First-principles data

| Formula | Symmetry | System | Theory | Remark | Theoretical band gap [eV] | experimental value |
|---|---|---|---|---|---|---|
| tungsten iron silicide (WFeSi) | F-43m | - | HSE06 hybrid DFT | - | 0.59 | - |
| intermetallic Sc2ZrZn6 | P6/mmm | - | HSE06 hybrid DFT | - | 0.00 | - |
| intermetallic ZrTa3Al2 | Fmm2 | constrained to the ZrTa3Ga2 lattice | DFT (PBEsol) | - | 0.00 | - |
| cadmium zinc selenide (Cd4ZnSe5) | I-4 | - | DFT (PBEsol) | - | 0.58 | - |
| B20 NiSi | P213 | biaxial ε∥ = -1%, (001) plane | DFT (PBEsol) | - | 0.00 | unstrained NiSi (Pnma): band gap 0 eV (metallic, no gap) |
| LiCrBr4 | P2/m | - | HSE06 hybrid DFT | - | 2.47 | - |
| Al2GeTe | I-42d | - | evGW0 | - | 1.93 | - |
| rubidium lithium manganese hydride (Rb2LiMnH6) | P-3m1 | - | HSE06 hybrid DFT | - | 2.85 | - |
| iron indium oxide (Fe17InO24) | Imm2 | - | HSE06 hybrid DFT | - | 0.92 | - |
| manganese zirconium niobium oxide (MnZrNbO6) | P42nm | - | HSE06 hybrid DFT | - | 2.87 | - |
| nickel platinum hafnium oxide (NiPtHfO6) | P42nm | - | HSE06 hybrid DFT | - | 0.70 | - |
| CsO4I | I41/amd | - | HSE06 hybrid DFT | doubtful: two programs disagree under PBEsol | 4.73 | - |
| strontium hafnium oxide (Sr2HfO4) | I41/acd | - | HSE06 hybrid DFT | - | 5.54 | - |
| Li2PdCl5 | Cmcm | - | HSE06 hybrid DFT | - | 0.00 | - |
| intermetallic Ag4Sn | R-3m | - | r2SCAN meta-GGA | - | 0.00 | - |
| Ag2HgSnSTe3 | Cm | biaxial ε∥ = +0.8%, (010) plane | HSE06 hybrid DFT | - | 0.46 | - |
| Rb3ScTh2Te6 | C2/m | - | r²SCAN+rVV10 | - | 0.00 | - |
| BeSi2O5 | Pnma | - | HSE06 hybrid DFT | - | 6.77 | - |
| Cr2O3F | Imma | - | r²SCAN+U | - | 0.00 | - |
| defect chalcopyrite HgIn2Te4 | I-4 | lattice parameters and atomic positions from r2SCAN+rVV10 | HSE06 with spin-orbit coupling | - | 0.99 | band gap 0.86 eV (defect chalcopyrite (uncertain), 298 K) |
| MoSn15Ge16Si31As | P1 | - | r²SCANh | - | 0.60 | - |
| intermetallic Nb7Ru | Im-3m | under uniaxial strain of +4.5% in the [001] direction, other dimensions fixed | AM05 | - | 0.00 | - |
| rubidium niobium sulfide (RbNbS3) | Amm2 | - | HSE06 hybrid DFT | - | 0.65 | - |
| barium lanthanum yttrium oxide (Ba3La3YO9) | R3 | - | DFT (PBEsol) | - | 2.98 | - |
| C16H20Cl2N4O4 | C2 | - | r²SCAN+rVV10 | - | 3.74 | - |
| LaCuNiGe2 | I-4m2 | on the lattice of LaCuAuGe2 | HSE06 hybrid DFT | - | 0.00 | - |
| lanthanum magnesium hydride (La2MgH8) | Immm | - | HSE06 hybrid DFT | - | 2.15 | - |
| Be3Fe4Si3O12Se | P2 | - | r²SCAN+U | - | 3.02 | - |
| cobalt copper aluminum oxide (CoCuAl4O8) | F-43m | - | PBEsol+DMFT | - | 5.10 | - |
| intermetallic SrCaGa | C2/m | - | r2SCAN meta-GGA | - | 0.00 | - |
| lithium bismuth telluride (Li8Bi2Te) | I4/mmm | - | HSE06 hybrid DFT | - | 1.22 | - |
| NaCeP2Se6 | P21/c | - | vdW-DF-cx | - | 0.13 | - |